Calculated properties

formula & symmetry & theory & cell volume [Å³] & number of atoms in the cell \\
\hline
Pt5GaP & P4/mmm & optB88-vdW & 109.9 & 7 \\